crystal & symmetry & theory & calculated E$_{gap}$ [eV] \\
\hline
monoclinic Bi$_4$Sc$_2$Sr$_3$ & C2/m, #12 & DFT-HSE06 & 0.00 \\
orthorhombic FeNbW & Imma, #74 & HISS & 0.00 \\